First-principles data

YCoBC (P4/nmm, no. 129) by r²SCAN → free-carrier plasma energy without interband screening 3.40 eV, lowest principal unscreened plasma frequency 1.58 eV, lowest plasmon energy ħω_pl 17.95 eV, −ε′/ε″ (633 nm) 0.16, percentage of solar radiation absorbed by an opaque slab 47 %, daylight transmission at 10 nm thickness 32 %
SrIr12B6 (R-3m) by r²SCAN → Ir 5d PDOS per atom integrated over occupied states 7.8, centroid of the occupied Ir 5d PDOS (E_F = 0) -3.85 eV, B 2p PDOS per atom integrated over occupied states 2.6, centroid of the occupied B 2p PDOS (E_F = 0) -5.42 eV
Li2CdMoF8 (C2/m, no. 12) by r2SCAN+U → ΔE_hull 57 meV atom⁻¹, density ρ 4.19 g cm⁻³
RbK2Br3 (P-3m1, no. 164) by r2SCAN+rVV10 → hole effective mass in the ab plane 3.1 m₀, m*_h,∥c 3.6 m₀